Calculated properties

Sc₅P₄O (I4) / DFT (r2SCAN) / cell volume (20 atoms): 350.2 Å³
SrCa₂Ag₂ (Cmmm) / DFT (r2SCAN) / cell volume (Z = 2): 324.5 Å³
BaMnSbSe4 (P21/c) / DFT (r2SCAN) / cell volume: 799.7 Å³ / number of formula units Z: 4
Cs3CdI4Cl (I4/mcm) / r²SCAN+rVV10 / cell volume: 1586 Å³ / number of atoms in the cell: 36
rock-salt tantalum carbide (Fm-3m) / MS2 / cell volume: 87.85 Å³ / number of formula units Z: 4
Mn2CoIn (F-43m) / WC (remark: doubtful) / cell volume: 213.1 Å³ / number of atoms in the cell: 16
Cs₂HfSe₃ (Cmcm) / r²SCAN+rVV10 / cell volume: 873.8 Å³ / number of atoms in the cell: 24
NbWCN (Pm) / MACE-MPA-0 (machine-learned potential) / cell volume: 85.33 Å³ / number of formula units Z: 2
Sn6SSeTe4 (Cm) / PET-MAD-S 1.6 (machine-learned potential) / cell volume (Z = 2): 744.6 Å³
Ag₃Cu₇ (P4mm) / DFT (PBEsol) / cell volume (Z = 1): 129.6 Å³ / volume per atom: 12.96 Å³
dinickel germanide (P6₃/mmc) / DFT (PBEsol) / cell volume (Z = 2): 68.56 Å³
Ta₂Ir (I4/mmm) / MS0 / cell volume (Z = 2): 98.26 Å³ / volume per atom: 16.38 Å³
Cs₂SrF₄ (I4/mmm) / DFT (PBEsol) / cell volume (Z = 2): 327.2 Å³
VRuCoAl (P4mm) / DFT (r2SCAN) / cell volume: 50.33 Å³ / number of formula units Z: 1
LiCaCd₃InO₆ (C2) / DFT (r2SCAN) / cell volume: 299.3 Å³ / number of atoms in the cell: 24
chalcopyrite ZnGeAs2 (I-42d) / HSEsol / cell volume (16 atoms): 353.3 Å³